DFT results

PBE+D3(BJ) predicts that tin disulfide (I-42d) has a unit cell volume (12 atoms) of 316.8 Å³.
PET-OMat-S (machine-learned potential) predicts that LaAg2Ga2 (I4/mmm) has a unit cell volume (Z = 2) of 215.5 Å³.
DFT (PBEsol) predicts that Ta2TiIr (Fm-3m) has a unit cell volume of 254.4 Å³ and a number of formula units Z of 4.
r2SCAN+rVV10 predicts that Rb3WO3F3 (R3) has a unit cell volume (hexagonal axes) of 556.2 Å³ and a number of formula units Z of 3.
r2SCAN+D3(BJ)-ATM predicts that NbSn2Se5S (Cm) has a unit cell volume (18 atoms) of 459.5 Å³ and a volume per atom of 25.53 Å³.
r2SCAN meta-GGA gives BiIrF6 (R-3m) a unit cell volume (hexagonal axes, 24 atoms) of 294.2 Å³ and a volume per atom of 12.26 Å³.
Stillinger-Weber (force field) gives Cd2Hg2SeTe3 (P3m1) a unit cell volume of 259.1 Å³, a number of atoms in the cell of 8 and a volume per atom of 32.39 Å³.
RPBE gives Pb2SnSe3 (P-3m1) a unit cell volume of 184.3 Å³, a number of atoms in the cell of 6 and a volume per atom of 30.72 Å³.
SCAN gives FeCoB (Fmmm) a unit cell volume of 209.7 Å³ and a number of formula units Z of 8.
r2SCAN+rVV10 predicts that Tl2BiBr5 (Pnma) has a unit cell volume (Z = 4) of 1005 Å³.
r2SCAN meta-GGA predicts that Bi2ScO6 (P321) has a unit cell volume (Z = 3) of 362.6 Å³ and a volume per atom of 13.43 Å³.
DFT-LDA predicts that BaSO4 (Pnma) has a unit cell volume (24 atoms) of 325.7 Å³.
r2SCAN+rVV10 predicts that Cs2CaPaS4 (P2/m) has a unit cell volume of 239.4 Å³ and a number of atoms in the cell of 8.
DFT (PBE) gives costibite CoSbS (Pmn21) a unit cell volume of 105.4 Å³ and a number of atoms in the cell of 6.
BEEF-vdW gives CsK3Hf4Te8 (R3m) a unit cell volume (hexagonal axes) of 1582 Å³ and a number of formula units Z of 3.
HSE06 hybrid DFT predicts that Mg2HgCdSe4 (P3m1) has a unit cell volume of 222.2 Å³ and a number of atoms in the cell of 8.
r2SCAN meta-GGA gives YGaGe2 (P4/mmm) a unit cell volume (4 atoms) of 78.52 Å³.
DFT (PBEsol) gives Ga3AlP2Sb2 (P3m1) a unit cell volume (8 atoms) of 193.5 Å³.
r2SCAN+rVV10 predicts that RbYTiS4 (P2_1/m) has a unit cell volume of 372.0 Å³ and a number of formula units Z of 2.
rVV10 gives C16Co3CrNO14 (P2_1/m) a unit cell volume (Z = 2) of 1070 Å³.
HSE06 hybrid DFT predicts that SrFeCoSi2 (I-4m2) has a unit cell volume (10 atoms) of 167.0 Å³.
r2SCAN meta-GGA gives Ca3Bi2Ti3O12 (Ia-3d) a unit cell volume (Z = 8) of 2254 Å³ and a volume per atom of 14.09 Å³.
r2SCAN+rVV10 gives Sc2Zr4O8Se2S (P63/mmc) a unit cell volume (Z = 2) of 480.1 Å³.
PET-OMAD-S (machine-learned potential) predicts that In2AlAs3 (I-4m2) has a unit cell volume of 315.9 Å³, a number of formula units Z of 2 and a volume per atom of 26.32 Å³.